DFT results

GGA-PBEsol gives the (111) surface of Ag2Au3 in P4/m a surface energy γ of 1.2 J/m2. HSE gives the monoclinic Au5In (110) surface in P2/m (5.7 Å film) (remark: doubtful: the cells may differ in a second way, such as a distortion that only some of them made, so their differences needn't come from the stated change) an electronic density of states near the Fermi level (within about 0.2 eV) of 0.235 states/eV per atom.